DFT results

C4H6O (C2/c) | SCAN+rVV10 | unit cell volume 1047 Å³ | number of atoms in the cell 132 | volume per atom 7.933 Å³
IrSbTe (P21/c) | DFT (r2SCAN) | unit cell volume 278.7 Å³ | number of atoms in the cell 12
Li4BaPd2 (P42/mnm) | DFT (r2SCAN) | cell volume (14 atoms) 282.2 Å³
Ca3Sr (Pm-3m) | MACE-MPA-0 (machine-learned potential) | unit cell volume 181.8 Å³ | number of formula units Z 1 | volume per atom 45.44 Å³
InAsS (Pnma) | r²SCAN+rVV10 | cell volume V 292.3 Å³ | number of atoms in the cell 12
Cr4Ge2O9 (C2/m) | r²SCAN+U | volume of the conventional unit cell 351.6 Å³ | number of formula units Z 2
AlCo3Hf2 (R-3m) | hybrid DFT (HSE06) | unit cell volume (hexagonal axes) 250.5 Å³ | number of formula units Z 3
Sc5Mn4Pd (P4/mmm) | DFT (r2SCAN) | cell volume V 191.9 Å³ | number of formula units Z 1 | volume per atom 19.19 Å³